1. CsAuO2 (space group Cmcm): a learned potential, harmonic, on a structure that the potential relaxed and DFT didn't lowest optical phonon at Γ (negative if imaginary) by a learned potential 53 cm⁻¹, highest phonon at Γ without the LO shift by a learned potential 613 cm⁻¹, lowest phonon among the waves that double the cell (negative if imaginary) by a learned potential 22 cm⁻¹, most imaginary phonon (negative, or 0 if there is none) by a learned potential 0 cm⁻¹, top of the phonon spectrum by a learned potential 674 cm⁻¹, mean phonon frequency by a learned potential 273 cm⁻¹